DFT results

formula & symmetry & theory & vibrational free energy (50 K) [meV/atom] & vibrational free energy (100 K) [meV/atom] & vibrational free energy (200 K) [meV/atom] & vibrational free energy (298 K) [meV/atom] & vibrational free energy (600 K) [meV/atom] & vibrational free energy (1000 K) [meV/atom] \\
\hline
monoclinic Sr$_2$HoNbO$_6$ (strontium holmium niobium oxide) & P2$_1$/c & r2SCAN meta-GGA & 55 & 53 & 41 & 20 & -81 & -272 \\
RbKTl2O2 & Cm & r2SCAN meta-GGA & 27 & 20 & -5 & -41 & -195 & -458 \\